DFT results

compound & symmetry & case & method & net spin moment [μ_B/atom] \\
\hline
MnNNi$_{2}$Sn & P4/mmm, No. 123 & - & DFT (r2SCAN) & 0.52 \\
CsO$_{3}$Pa & Pm$\bar{3}$m, No. 221 & - & DFT (r2SCAN) & 0.00 \\
Tl2BiPuSe4 & P2/m & - & r²SCAN+rVV10 & 0.00 \\
Br$_{3}$FrTi & C2/m, No. 12 & - & r²SCAN+U+rVV10 & 0.00 \\
AlFe$_{6}$Ga$_{2}$ & C2/m, No. 12 & - & DFT (r2SCAN) & 1.69 \\
Ir$_{2}$Si$_{3}$Te$_{3}$ & R$\bar{3}$, No. 148 & - & r²SCAN+rVV10 & 0.00 \\
MnNiP$_{2}$Y & I$\bar{4}$m2, No. 119 & - & DFT (r2SCAN) & 0.00 \\
Ga$_{7}$GeNi$_{2}$Y$_{2}$ & Amm2, No. 38 & - & DFT (r2SCAN) & 0.00 \\
BiSbS & P4/nmm & - & r²SCAN+rVV10 & 0.00 \\
rutile O$_{2}$Ti & - & - & DFT (PBEsol) & 0.00 \\
AlSe$_{4}$Y$_{6}$ & Cmcm, No. 63 & - & r²SCAN+rVV10 & 0.00 \\
BiSbU & P4/nmm, No. 129 & under biaxial strain of +2.4% in the (001) plane & LDA+SOC & 0.00 \\